First-principles data

formula, symmetry, theory, remark, result
triclinic CuV2O6, P-1, TPSSh, -, magnetic moment per formula unit 1.00 μB
Co2NiCu, P3m1, vdW-DF-C09, another spin order may be lower, total magnetic moment 3.62 μB per formula unit
monoclinic Fe3Zn22, C2/m, r²SCAN, -, total spin moment 5.46 μB per formula unit
tetragonal Cs3W2N5, I4_1, r²SCAN, -, magnetic moment 0.00 μB per formula unit
hexagonal La5Sn3, P6_3/mcm, r2SCAN+rVV10, -, total magnetic moment per formula unit 2.9 μB
tetragonal DyNi2Si2, I4/mmm, PBEsol+U, other calculations of this phase find no net moment, total magnetic moment 5.14 μB per formula unit
orthorhombic ScRhGe, Ima2, r²SCAN, -, magnetic moment per formula unit 0.00 μB
triclinic C38H24Co2N6O10, P-1, r2SCAN+rVV10, -, total magnetic moment per formula unit 3.00 μB
trigonal W3SiN5, P-31m, r²SCAN, -, magnetic moment 0.00 μB/formula unit
monoclinic LiMoP2O7, C2, r²SCAN, -, total spin moment per formula unit 0.00 μB
YbGaSn, P63/mmc, BEEF-vdW, -, total magnetic moment 0.00 μB per formula unit
monoclinic MnPd6Au2, C2/m, PBEsol, -, magnetic moment 4.93 μB/formula unit